We ran PET-OMat-S (machine-learned potential) on Cu2TlAlS4 [I-42m] and found that its minimum optical phonon frequency ω_min at the Γ point (imaginary modes negative) is 61.16 cm^-1.
We ran r2SCAN meta-GGA on the (100) facet of orthorhombic perovskite BiInO₃ [Pna2₁, no. 33] (O termination above O and Bi) and found that its outward relaxation of surface O atoms relative to the slab center is -0.19 angstrom.